Simulation summary

1. C14H10N2O [P-1, no. 2]: r²SCAN+rVV10 electrons per atom (filled shells, N 2p) 3.7, band centre from the valence band top (filled shells, N 2p) -4.69 eV
2. Sc3Zn9Al2 [Immm, no. 71]: r²SCAN electrons per atom (filled shells, Sc 3d) 2.2, band centre from the Fermi level (filled shells, Sc 3d) -1.65 eV, electrons per atom (filled shells, Zn 3d) 9.9, band centre from the Fermi level (filled shells, Zn 3d) -7.63 eV, electrons per atom (filled shells, Al 3p) 3.4, band centre from the Fermi level (filled shells, Al 3p) -3.44 eV
3. InGa7N8 [Cm, no. 8]: r²SCAN electrons per atom (filled shells, In 5s) 0.7, band centre from the valence band top (filled shells, In 5s) -5.96 eV, electrons per atom (filled shells, In 5p) 1.0, band centre from the valence band top (filled shells, In 5p) -3.10 eV, electrons per atom (filled shells, Ga 4s) 0.8, band centre from the valence band top (filled shells, Ga 4s) -7.24 eV
4. C6H5Cu2N5 [P21/c]: r²SCAN+rVV10 electrons per atom (filled shells, Cu 3d) 9.6, band centre from the valence band top (filled shells, Cu 3d) -1.55 eV, electrons per atom (filled shells, C 2p) 2.5, band centre from the valence band top (filled shells, C 2p) -5.69 eV, electrons per atom (filled shells, N 2p) 3.6, band centre from the valence band top (filled shells, N 2p) -5.42 eV
5. 6R-tantalum disulfide [R3m, no. 160]: r²SCAN+rVV10 electrons per atom (filled shells, Ta 5d) 3.8, electrons per atom (filled shells, S 3p) 4.4, band centre from the Fermi level (filled shells, S 3p) -3.74 eV
6. La4GeSiSe2 [Imma, no. 74]: r²SCAN+rVV10 electrons per atom (filled shells, La 5d) 2.0, electrons per atom (filled shells, La 4f) 0.1, band centre from the Fermi level (filled shells, La 4f) -1.35 eV, electrons per atom (filled shells, Ge 4s) 1.4, band centre from the Fermi level (filled shells, Ge 4s) -7.11 eV, electrons per atom (filled shells, Ge 4p) 3.1
7. GdHPo [P-6m2, no. 187]: r²SCAN electrons per atom (filled shells, Gd 5d) 2.1, band centre from the valence band top (filled shells, Gd 5d) -2.27 eV, electrons per atom (filled shells, Gd 4f) 7.1, band centre from the valence band top (filled shells, Gd 4f) -4.96 eV, electrons per atom (filled shells, H 1s) 1.2, band centre from the valence band top (filled shells, H 1s) -3.17 eV
8. NiCu5Au6 [Immm, no. 71]: r²SCAN electrons per atom (filled shells, Ni 3d) 9.0, band centre from the Fermi level (filled shells, Ni 3d) -0.99 eV, electrons per atom (filled shells, Cu 3d) 9.8, band centre from the Fermi level (filled shells, Cu 3d) -2.51 eV, electrons per atom (filled shells, Au 5d) 9.7, band centre from the Fermi level (filled shells, Au 5d) -4.85 eV
9. C11H11ClO3 [P21]: r²SCAN+rVV10 electrons per atom (filled shells, Cl 3p) 5.0, band centre from the valence band top (filled shells, Cl 3p) -4.23 eV
10. SrCuAlTe3 [P21/m, no. 11]: r²SCAN+rVV10 electrons per atom (filled shells, Cu 3d) 9.8, band centre from the valence band top (filled shells, Cu 3d) -2.71 eV, electrons per atom (filled shells, Al 3p) 1.9, electrons per atom (filled shells, Te 5s) 1.7, band centre from the valence band top (filled shells, Te 5s) -11.60 eV, electrons per atom (filled shells, Te 5p) 4.8
11. Ba2PbCeO6 [R-3, no. 148]: r²SCAN electrons per atom (filled shells, Ba 5p) 5.9, band centre from the valence band top (filled shells, Ba 5p) -10.73 eV, electrons per atom (filled shells, Pb 6s) 1.0, band centre from the valence band top (filled shells, Pb 6s) -6.41 eV, electrons per atom (filled shells, Pb 6p) 0.9, band centre from the valence band top (filled shells, Pb 6p) -2.97 eV
12. K4CeAc3O8 [R-3m, no. 166]: r²SCAN+U electrons per atom (filled shells, Ac 6d) 1.1, band centre from the valence band top (filled shells, Ac 6d) -3.97 eV, electrons per atom (filled shells, Ac 5f) 0.4, band centre from the valence band top (filled shells, Ac 5f) -3.40 eV, electrons per atom (filled shells, O 2p) 4.9, band centre from the valence band top (filled shells, O 2p) -3.54 eV
13. Y3S4 [I4/mmm, no. 139]: r²SCAN electrons per atom (filled shells, Y 4d) 1.9, electrons per atom (filled shells, S 3p) 4.7, band centre from the Fermi level (filled shells, S 3p) -4.29 eV
14. Y2TiPt4Ga3 [P-4m2, no. 115]: r²SCAN electrons per atom (filled shells, Ga 4s) 1.2, band centre from the Fermi level (filled shells, Ga 4s) -7.26 eV, electrons per atom (filled shells, Ga 4p) 2.4, band centre from the Fermi level (filled shells, Ga 4p) -3.47 eV
15. InVSbO6 [C2/c, no. 15]: r²SCAN+U electrons per atom (filled shells, Sb 5s) 0.7, band centre from the valence band top (filled shells, Sb 5s) -8.84 eV, electrons per atom (filled shells, Sb 5p) 1.0, band centre from the valence band top (filled shells, Sb 5p) -5.66 eV, electrons per atom (filled shells, O 2p) 4.9, band centre from the valence band top (filled shells, O 2p) -3.55 eV
16. LiBe2PH2 [P21/m, no. 11]: r²SCAN electrons per atom (filled shells, P 3p) 4.0, band centre from the valence band top (filled shells, P 3p) -1.66 eV, electrons per atom (filled shells, H 1s) 1.0, band centre from the valence band top (filled shells, H 1s) -4.75 eV